DFT results

r2SCAN gives InAu$_{3}$Mg$_{2}$Gd$_{3}$ [Amm2, No. 38] a ΔE$_{hull}$ of 0.0 meV/atom, a cohesive energy of 3.88 eV/atom, a N(E$_{F}$) of 0.63 per eV per atom, a bare electronic specific heat coefficient γ of 13.32 mJ/(mol K²), a mass per unit volume of 9.79 g/cm3 and a spin-orbit-corrected formation energy per atom of -0.782 eV/atom.

PBEsol+DMFT predicts that FeB (iron monoboride) [Cmcm, No. 63] has a γ of 29.08 mJ/(mol K²). Measurements on FeB (Pnma) find a Sommerfeld coefficient of 10.33 mJ/(mol K²).

r2SCAN gives ordered Mg$_{1.5}$Zn$_{1.5}$Au [Cmcm, No. 63] a ΔE$_{hull}$ of 62 meV/atom, a cohesive energy of 2.36 eV/atom, a N(E$_{F}$) of 0.31 per eV per atom, a bare electronic specific heat coefficient γ of 2.92 mJ/(mol K²), a mass per unit volume of 7.92 g/cm3 and a spin-orbit-corrected formation energy per atom of -0.326 eV/atom.

r2SCAN+rVV10 gives ordered AgTe$_{0.5}$Se$_{1.5}$ [Cc, No. 9] a ΔE$_{hull}$ of 4 meV/atom, a cohesive energy of 2.90 eV/atom, a N(E$_{F}$) of 0.06 per eV per atom, a bare electronic specific heat coefficient γ of 0.42 mJ/(mol K²), a mass per unit volume of 7.05 g/cm3 and a spin-orbit-corrected formation energy per atom of -0.071 eV/atom.

r2SCAN predicts that Zn$_{5}$Ti$_{3}$ [Cmmm, No. 65] has a ΔE$_{hull}$ of 83 meV/atom, a cohesive energy of 2.88 eV/atom, a N(E$_{F}$) of 0.55 per eV per atom, a bare electronic specific heat coefficient γ of 10.32 mJ/(mol K²) and a mass per unit volume of 6.47 g/cm3.

r2SCAN gives MgYCu2 [Fm-3m] a mean coefficient of linear thermal expansion at T = 300 K of 15.97 ppm/K, a Grüneisen γ(300 K) of 1.622, a C$_{p}$(300 K) of 99.52 J/(mol K) and a S at 298.15 K of 154.72 J/(mol K).

r2SCAN, harmonic predicts that ordered In$_{0.5}$Al$_{0.5}$Sb [P$\bar{4}$m2, No. 115] has a ratio of upper to lower edge energy of the lowest-energy phonon gap with the r2SCAN meta-GGA (taken as 1 if gapless) of 1.07, a r2SCAN-calculated energy of zero-point motion of 29.0 meV/atom and a vibrational contribution to the entropy at 298 K using the r²SCAN functional of 75.8 J/(mol K).

PBEsol+DMFT gives Fe$_{2}$PdB [Cmcm, No. 63] a γ of 52.08 mJ/(mol K²).

r2SCAN gives NiNb [R$\bar{3}$m, No. 166] a ΔE$_{hull}$ of 11 meV/atom, a cohesive energy of 5.75 eV/atom, a N(E$_{F}$) of 0.88 per eV per atom, a bare electronic specific heat coefficient γ of 4.14 mJ/(mol K²) and a mass per unit volume of 8.98 g/cm3.

r2SCAN predicts that In$_{2}$Ti$_{2}$C [R$\bar{3}$m, No. 166] has a ΔE$_{hull}$ of 34 meV/atom, a cohesive energy of 4.96 eV/atom, a N(E$_{F}$) of 0.41 per eV per atom, a bare electronic specific heat coefficient γ of 4.85 mJ/(mol K²) and a mass per unit volume of 6.56 g/cm3.

ab initio molecular dynamics (r2SCAN, at a learned potential's melting point) predicts that half-Heusler BiPdPr has a melting enthalpy ΔH$_{m}$ from first-principles molecular dynamics of 107.4 kJ/mol, a volume change on melting of 3.9 %, a volume per atom of the crystalline phase at the predicted melting temperature (DFT-MD) of 28.96 A^3/atom, a DFT-MD liquid density ρ$_{L}$ at the computed T$_{m}$ of 8.39 g/cm3, an AIMD mean atomic diffusivity in the liquid at the calculated T$_{m}$ of 2.5 10⁻⁵ cm²/s and a liquid-phase Fermi-level DOS from first-principles molecular dynamics at the computed melting point of 0.52 per eV and atom.

r2SCAN gives PtHfMg [Pnma, No. 62] a ΔE$_{hull}$ of 0.0 meV/atom, a cohesive energy of 5.44 eV/atom, a N(E$_{F}$) of 0.44 per eV per atom, a bare electronic specific heat coefficient γ of 3.12 mJ/(mol K²), a mass per unit volume of 11.71 g/cm3 and a spin-orbit-corrected formation energy per atom of -0.853 eV/atom.

r2SCAN+rVV10 predicts that bismuthinite (bismuth(III) sulfide) (Bi2S3) has a C$_{V}$,m at 50 K of 45.0 J/(mol K), a C$_{V}$,m at 100 K of 81.5 J/(mol K), a C$_{V}$,m at 200 K of 109.5 J/(mol K), a C$_{V}$,m at 298 K of 117.5 J/(mol K), a C$_{V}$,m at 600 K of 123.0 J/(mol K) and a C$_{V}$,m at 1000 K of 124.0 J/(mol K). Experimentally, Bi2S3 (Pnma) has a heat capacity of 122.9 J/(mol K) (298 K).

r2SCAN predicts that Ni$_{59}$Fe$_{17}$Co$_{6}$P$_{18}$ metallic glass (remark: a learned potential made the glass) has a phonon contribution to the entropy at 300 K of 3.51 k_B per atom and a zero-point vibrational energy of 38.8 meV/atom.

PBEsol+DMFT predicts that ordered Mo$_{0.5}$W$_{0.5}$N [P$\bar{6}$m2, No. 187] (same cell size and shape as ZrWN$_{2}$) has a γ of 4.432 mJ/(mol K²).

PBEsol+DMFT gives Sr$_{2}$CuO$_{3}$ (distrontium cuprate) [Immm, No. 71] a γ of 2.748 mJ/(mol K²).